DFT results

Compound & Space group & Theory & Result \\
\hline
NiPdCu2 & No. 123 & r2SCAN meta-GGA & PDOS(E_F) of nickel 3d orbitals per eV per atom of Ni 1.35; PDOS(E_F) of palladium 4d orbitals per eV per atom of Pd 0.18; PDOS(E_F) of copper 3d orbitals per eV per atom of Cu 0.22 \\
TiMoCrMn & No. 216 & r2SCAN meta-GGA & PDOS(E_F) of titanium 3d orbitals per eV per atom of Ti 0.46; PDOS(E_F) of molybdenum 4d orbitals per eV per atom of Mo 0.22; PDOS(E_F) of chromium 3d orbitals per eV per atom of Cr 0.74; PDOS(E_F) of manganese 3d orbitals per eV per atom of Mn 0.48 \\